Simulation summary

crystal; symmetry; system; functional; largest shift of a host atom [Å]
Al3GaIn2Sb6; P-4m2; neutral Al interstitial (Al(i)), 24-atom simulation cell; r2SCAN; 2.549
Ga2NiSc6; P-62m; neutral Sc interstitial (Sc(i)), 27-atom simulation cell; r2SCAN; 0.913
Sc2IrInO8; Cmmm; neutral Li interstitial, 24-atom cell; r2SCAN; 0.171
stillwellite-type SrBPO5; -; neutral H interstitial defect (H(i)), 24-atom simulation cell; HSE06; 0.421
Be2Hf; P6/mmm; neutral N interstitial, 36-atom cell; r2SCAN; 0.178
Ta5HfC5; C2/m; neutral B interstitial defect (B(i)), 33-atom simulation cell; r2SCAN; 0.069
Gd2SCl4; C2/c; neutral S on the Cl site (S(Cl)) (next to 2 Gd), 28-atom simulation cell; PBEsol; 0.152
PtPd3; I4/mmm; neutral H interstitial, 32-atom cell; r2SCAN; 0.045
Rh2FeS4; I41/amd; neutral C interstitial defect (C(i)), 28-atom simulation cell; r2SCAN; 0.398